First-principles data

Calculations on BaAl4 (#139) with DFT-PBE yield a cell volume V (10 atoms) of 236.5 Å³.